Computed values

[r²SCAN] tetragonal Ti₄FeCoPd₃Sn₄ (P4₂mc) (remark: the magnetic order is undecided): total magnetic moment = 2.35 μB per formula unit